Re2CoSn3 in Cmmm | SevenNet-0 (machine-learned potential) | unit cell volume (Z = 2): 239.4 Å³ | volume per atom: 19.95 Å³
BaBi2Po7 in No. 166 | r2SCAN+rVV10 | unit cell volume (hexagonal axes): 1158 Å³ | number of atoms in the cell: 30 | volume per atom: 38.61 Å³